{"formula": "L21 Ru2NbAl", "case": "holes", "xc": "HSE06 with spin–orbit coupling", "highest power factor over relaxation time (300 K) [×10¹⁰ W/(m K² s)]": 12, "highest power factor over relaxation time (600 K) [×10¹⁰ W/(m K² s)]": 41, "highest power factor over relaxation time (900 K) [×10¹⁰ W/(m K² s)]": 81}